## bixbyite indium(III) oxide, (F$_{O}$ + H$_{i}$) complex
PBE0 results
binding energy E$_b$ for F$_{O}^{•}$ + H$_{i}^{•}$ -> (F$_{O}$–H$_{i}$)$^{••}$ (positive means attraction): -0.31 eV

## monoclinic HfO2 in P21/c, F on O's site next to Mg on Hf's site
HSE06 results
remark: the host may rearrange around F_O–Mg_Hf(+1)
binding energy E$_b$ for F$_{O}^{•}$ + Mg$_{Hf}^{×}$ -> (F$_{O}$–Mg$_{Hf}$)$^{•}$ (positive means attraction): 0.54 eV

## beta-Si3N4 in P63/m, P on Si's site next to Si on N's site
HSE06 results
remark: P_Si–Si_N(+2) can rearrange into a lower defect; the host may rearrange around P_Si–Si_N(+2); P_Si–Si_N can rearrange into a lower defect
binding energy E$_b$ for p-type limit, E$_F$ = E$_v$ (positive means attraction): 0.16 eV

## 4H-silicon carbide, (Mg$_{Si}$ + Mg$_{Si}$) complex
HSE06 results
remark: Mg_Si–Mg_Si(-4) may not be converged; Mg_Si–Mg_Si can rearrange into a lower defect
binding energy E$_b$ for n-type limit, E$_F$ = E$_c$ (positive means attraction): -1.96 eV

## gallium nitride, (Ge$_{Ga}$ + V$_{N}$) complex
HSE06 results
binding energy E$_b$ for p-type limit, E$_F$ = E$_v$ (positive means attraction): -1.39 eV
binding energy E$_b$ for E$_F$ = E$_v$ + E$_g$/2 (positive means attraction): -0.54 eV
binding energy E$_b$ for n-type limit, E$_F$ = E$_c$ (positive means attraction): 1.09 eV
binding energy E$_b$ for neutral defects (positive means attraction): 1.09 eV

## beta-Ga2O3 in C2/m, N on O's site next to Zn on Ga's site
HSE06 results
remark: N_O–Zn_Ga(+6) is lower with its parts further apart; N_O–Zn_Ga(+6) may not be converged
binding energy E$_b$ for N$_{O}^{••••}$ + Zn$_{Ga}^{•}$ + h⁺ -> (N$_{O}$–Zn$_{Ga}$)$^{••••••}$ (positive means attraction): 1.28 eV

## alpha-quartz silica, (N$_{O}$ + Na$_{i}$) complex
PBE0 results
remark: the host may rearrange around N_O–Na_i(-2); some electrons of N_O–Na_i(-2) may be the host's own; the host may rearrange around Na_i(-1)
binding energy E$_b$ for N$_{O}$′ + Na$_{i}$′ -> (N$_{O}$–Na$_{i}$)′′ (positive means attraction): -0.09 eV